First-principles data

cubic GaFeRuCr in F-43m, #216 / r2SCAN meta-GGA (remark: another spin order may be lower) / net magnetic moment: 3.13 μB/formula unit
tetragonal InPdCa2 in P4/mmm, #123 / r2SCAN meta-GGA / net magnetic moment: 0.00 μB/formula unit
KNaS2 in P63/mmc / r2SCAN+rVV10 / net magnetic moment: 0.00 μB/formula unit
cubic AsBrCl4 in P-43m, #215 / r2SCAN+D4 / net magnetic moment: 0.00 μB/formula unit
trigonal ZnCdO2 in P3m1, #156 / HSE06 hybrid DFT / net magnetic moment: 0.00 μB/formula unit
monoclinic MnBiF6 in C2/m, #12 / r2SCAN+U+rVV10 (remark: the magnetic order is undecided) / net magnetic moment: 4.0 μB/formula unit
rhombohedral chromium sulfide chloride in R3m, #160 / r2SCAN+rVV10 / net magnetic moment: 3.0 μB/formula unit
cubic TiHf3N4 in Pm-3m, #221 / r2SCAN meta-GGA / net magnetic moment: 0.00 μB/formula unit
Mn2Co2PdSb in P-3m1 / r2SCAN meta-GGA / net magnetic moment: 11.00 μB/formula unit
triclinic Sb3AsS4Br3Cl in P1, #1 / r2SCAN+rVV10 / net magnetic moment: 0.00 μB/formula unit
YAu8Al4 in I4/mmm / r2SCAN meta-GGA / net magnetic moment: 0.00 μB/formula unit
Ni5Ag in Cmmm / DFT (PBEsol) (remark: another spin order may be lower) / net magnetic moment: 2.76 μB/formula unit
CrVO2(CO3) in P-1 / r2SCAN meta-GGA / net magnetic moment: 5.00 μB/formula unit
trigonal Ni2Bi2Cs2O7 in P-3m1, #164 / r2SCAN meta-GGA / net magnetic moment: 0.00 μB/formula unit
orthorhombic VBiCa2O6 in Cmc21, #36 / r2SCAN meta-GGA / net magnetic moment: 0.00 μB/formula unit
gamma-copper(I) iodide in F-43m, #216 / r2SCAN+rVV10 / net magnetic moment: 0.00 μB/formula unit
VFe in P4/mmm / DFT (PBEsol) (remark: another spin order may be lower) / net magnetic moment: 0.77 μB/formula unit
orthorhombic In4Y4La3 in Immm, #71 / r2SCAN meta-GGA / net magnetic moment: 2.45 μB/formula unit
monoclinic IrRb4O4 in C2/m, #12 / DFT-LDA (remark: other calculations of this phase find no net moment) / net magnetic moment: 3.00 μB/formula unit
trigonal TiAlFeTe4 in P3m1, #156 / r2SCAN meta-GGA / net magnetic moment: 0.00 μB/formula unit
monoclinic europium oxyhydroxide / r2SCAN meta-GGA (remark: the magnetic order is undecided) / net magnetic moment: 6.0 μB/formula unit
monoclinic FeGeSe2 in Pc, #7 / r2SCAN meta-GGA / net magnetic moment: 0.00 μB/formula unit
perovskite-type InSc3B / r2SCAN meta-GGA / net magnetic moment: 0.00 μB/formula unit
hexagonal BeNaP in P63/mmc, #194 / HSE06 hybrid DFT / net magnetic moment: 0.00 μB/formula unit
hexagonal Al2MgB6 in P6/mmm, #191 / r2SCAN meta-GGA / net magnetic moment: 0.00 μB/formula unit
rhombohedral Li4O3 in R3m, #160 / r2SCAN meta-GGA / net magnetic moment: 0.08 μB/formula unit
NaBa2La5Zn16Al8 in Pmmm / r2SCAN+rVV10 / net magnetic moment: 0.00 μB/formula unit
orthorhombic In2Au4Pd in Cmmm, #65 / r2SCAN meta-GGA / net magnetic moment: 0.00 μB/formula unit
hexagonal ZrIn2Si3O9 in P63/m, #176 / HSE06 hybrid DFT / net magnetic moment: 0.00 μB/formula unit
orthorhombic GaNH2F2 in Imm2, #44 / HSE06+D3 / net magnetic moment: 0.00 μB/formula unit
tetragonal ZnPtGe in P4/nmm, #129 / r2SCAN meta-GGA / net magnetic moment: 0.00 μB/formula unit
cubic Sr2LiNaF6 in Fm-3m, #225 / DFT (PBE) / net magnetic moment: 0.00 μB/formula unit